Simulation summary

We ran PBEsol on Ti$_4$GeC$_3$ [#215] and found that its cell volume V is 119.7 Å³, its number of formula units Z is 1 and its volume per atom is 14.96 Å³.
When Mg$_3$Ga$_4$O$_9$ [#2] is calculated with HSE06, the unit cell volume (32 atoms) is 394.6 Å³ and the volume per atom is 12.33 Å³.
We ran r2SCAN on CsNaSi2O5 [Pna21] and found that its cell volume V is 1131 Å³ and its number of atoms in the cell is 72.
When WRh$_2$Ga [#139] is calculated with r2SCAN, the cell volume is 114.2 Å³ and the number of atoms in the cell is 8.
When SrMg$_2$Zn$_2$ [#139] is calculated with PBEsol, the conventional cell volume (10 atoms) is 234.4 Å³.
When Ca$_2$Au$_3$Ga$_5$ [#36] is calculated with r2SCAN, the volume of the conventional unit cell is 772.8 Å³ and the number of atoms in the cell is 40.
When MgHgSe$_2$ [#123] is calculated with PET-OMat-S (machine-learned potential), the unit cell volume is 91.82 Å³, the number of formula units Z is 1 and the volume per atom is 22.95 Å³.
We ran PET-OMat-S (machine-learned potential) on CoNiInBi [#31] and found that its unit cell volume (Z = 2) is 146.6 Å³.
When In$_2$Sb$_2$TeSe$_5$ [#6] is calculated with HSE06+D3(BJ), the volume of the conventional unit cell is 257.5 Å³ and the number of formula units Z is 1.
We ran LDA on Ag$_6$Al [#148] and found that its volume of the unit cell (hexagonal axes) is 334.9 Å³ and its number of formula units Z is 3.
When molybdenum(III) sulfide [#11] is calculated with GFN1-xTB (tight binding) (remark: doubtful: it relaxed to a cell whose proportions differ from the given one's by over 8%), the unit cell volume is 187.6 Å³ and the number of formula units Z is 2.
We ran PBE on beta-zirconium monosilicide [#63] and found that its unit cell volume is 141.7 Å³, its number of atoms in the cell is 8 and its volume per atom is 17.71 Å³.
When Mg$_5$SSe$_4$ [#160] is calculated with SevenNet-l3i5+D3(BJ) (machine-learned potential), the unit-cell volume (hexagonal axes) is 753.4 Å³, the number of formula units Z is 3 and the volume per atom is 25.11 Å³.
We ran PET-OMAD-S (machine-learned potential) on Ti$_6$Al$_2$As [#189] and found that its cell volume is 146.4 Å³ and its number of atoms in the cell is 9.
We ran WC on epsilon-Ti2N [P42/mnm] and found that its cell volume is 72.99 Å³ and its number of formula units Z is 2.
When CaY2Se4 [Pnma] is calculated with r2SCAN+rVV10, the cell volume V is 744.0 Å³ and the number of formula units Z is 4.
When Y$_3$PdCu$_2$ [#123] is calculated with PBEsol, the conventional cell volume (Z = 1) is 122.1 Å³.
We ran r2SCAN+rVV10 on FePd2Se6 [C2/m] and found that its unit cell volume (18 atoms) is 383.6 Å³ and its volume per atom is 21.31 Å³.
When WTaPd$_4$ [#123] is calculated with EAM (force field) (remark: doubtful: it relaxed to a cell whose proportions differ from the given one's by over 8%), the unit cell volume (6 atoms) is 96.33 Å³.
When CsAuTeSe$_2$ [#15] is calculated with r2SCAN, the unit cell volume is 707.5 Å³, the number of atoms in the cell is 20 and the volume per atom is 35.38 Å³.
When Zn2InSb2 [I4/mmm] is calculated with vdW-DF-cx, the conventional cell volume (Z = 2) is 242.9 Å³ and the volume per atom is 24.29 Å³.
We ran PBE on EuIr$_2$Ge$_2$ [#139] and found that its volume of the unit cell (Z = 2) is 186.5 Å³.
We ran AM05 on beta-YDS [#12] and found that its cell volume (Z = 2) is 285.5 Å³.
When NaLiZrF$_6$ [#149] is calculated with MS-PBEl, the unit cell volume is 128.0 Å³ and the number of formula units Z is 1.
When In4GaAs4Sb [R3m] is calculated with PBEsol, the conventional cell volume (hexagonal axes) is 847.7 Å³, the number of atoms in the cell is 30 and the volume per atom is 28.26 Å³.
When Rh$_4$Ir$_2$Pd [#166] is calculated with r2SCAN, the unit-cell volume (hexagonal axes, Z = 3) is 294.4 Å³.
When Ca$_2$Zn$_2$OSe$_2$F$_2$ [#139] is calculated with PBEsol, the cell volume (Z = 2) is 283.4 Å³.
We ran PBEsol on Sn$_2$GeSiO$_8$ [#35] and found that its unit cell volume is 247.9 Å³, its number of formula units Z is 2 and its volume per atom is 10.33 Å³.
When VFeRu$_2$ [#123] is calculated with r2SCAN, the unit cell volume is 53.08 Å³, the number of atoms in the cell is 4 and the volume per atom is 13.27 Å³.
We ran r2SCAN+rVV10 on Ge$_4$Te$_3$S [#13] and found that its unit cell volume is 411.2 Å³, its number of formula units Z is 2 and its volume per atom is 25.70 Å³.
We ran r2SCAN on 15R-zinc(II) sulfide and found that its unit-cell volume (hexagonal axes) is 586.6 Å³, its number of formula units Z is 15 and its volume per atom is 19.55 Å³.
When Zr3Hg2N2 [R-3m] is calculated with r2SCAN, the unit cell volume (hexagonal axes) is 343.1 Å³ and the number of formula units Z is 3.